Simulation summary

MgHf3N4 (Pm-3m) was studied in r2SCAN, where its phonon entropy at 50 K equals 8.8 J/(mol K), its phonon entropy at 100 K equals 38.4 J/(mol K), its phonon entropy at 200 K equals 100.8 J/(mol K), its phonon entropy at 298 K equals 156.0 J/(mol K), its phonon entropy at 600 K equals 276.0 J/(mol K) and its phonon entropy at 1000 K equals 373.6 J/(mol K).